Ba2Ga7Sn (P-4m2) by DFT (r2SCAN) => electron-phonon resistivity at 300 K 18.0 μΩ-cm
Ti2NbZn3 (P4/mmm) by DFT (r2SCAN) => electron-phonon resistivity at 300 K 25.8 μΩ-cm